GaV3O9 (space group C2/c), electrons
functional: r2SCAN+SOC
(PF/τ)_max (300 K): 7.4 ×10¹⁰ W/(m K² s)
(PF/τ)_max (600 K): 9.5 ×10¹⁰ W/(m K² s)
(PF/τ)_max (900 K): 10 ×10¹⁰ W/(m K² s)

Al2GeO (space group I-42d), electrons
functional: r2SCAN+SOC
remark: The undoped crystal's own electrons and holes change the coefficient by 10 μV/K or more up to 10²⁰ per cm³ at 300 K, up to 10²⁰ at 600 K and up to 10²⁰ at 900 K, and the second set's often at heavier doping and lower temperature too. Those values, of which some even have their sign reversed, hang on the overlap, and on giving electrons and holes the same relaxation time. r2SCAN can close a real gap. HSE06 gives these bands no gap
(PF/τ)_max (300 K): 1.4 ×10¹⁰ W/(m K² s)
(PF/τ)_max (600 K): 6.1 ×10¹⁰ W/(m K² s)
(PF/τ)_max (900 K): 13 ×10¹⁰ W/(m K² s)

BaSr3Ca2Mo2O12 (space group R3m), free carriers (electrons)
functional: HSE06+SOC
(PF/τ)_max (300 K): 19 ×10¹⁰ W/(m K² s)
(PF/τ)_max (600 K): 44 ×10¹⁰ W/(m K² s)
(PF/τ)_max (900 K): 56 ×10¹⁰ W/(m K² s)

cesium perchlorate (space group Pnma), holes in the valence band
functional: HSE06+SOC
remark: The holes are so heavy that they may hop rather than move in bands, which the calculation assumes
(PF/τ)_max (300 K): 3.9 ×10¹⁰ W/(m K² s)
(PF/τ)_max (600 K): 3.6 ×10¹⁰ W/(m K² s)
(PF/τ)_max (900 K): 3.1 ×10¹⁰ W/(m K² s)

stannite Cu2CdSiTe4, free carriers (electrons)
functional: HSE06+SOC
(PF/τ)_max (300 K): 5.4 ×10¹⁰ W/(m K² s)
(PF/τ)_max (600 K): 15 ×10¹⁰ W/(m K² s)
(PF/τ)_max (900 K): 27 ×10¹⁰ W/(m K² s)

Sr2CaP2 (strontium calcium phosphide) (space group Cmc2_1), holes in the valence band
functional: HSE06+SOC
(PF/τ)_max (300 K): 7.8 ×10¹⁰ W/(m K² s)
(PF/τ)_max (600 K): 17 ×10¹⁰ W/(m K² s)
(PF/τ)_max (900 K): 23 ×10¹⁰ W/(m K² s)

cubic perovskite rubidium magnesium fluoride, free carriers (electrons)
functional: HSE06+SOC
(PF/τ)_max (300 K): 2.9 ×10¹⁰ W/(m K² s)
(PF/τ)_max (600 K): 8.0 ×10¹⁰ W/(m K² s)
(PF/τ)_max (900 K): 15 ×10¹⁰ W/(m K² s)

Ba-Ca-Pb compound BaCaPb (space group Pnma), free carriers (electrons)
functional: HSE06+SOC
(PF/τ)_max (300 K): 7.3 ×10¹⁰ W/(m K² s)
(PF/τ)_max (600 K): 16 ×10¹⁰ W/(m K² s)
(PF/τ)_max (900 K): 23 ×10¹⁰ W/(m K² s)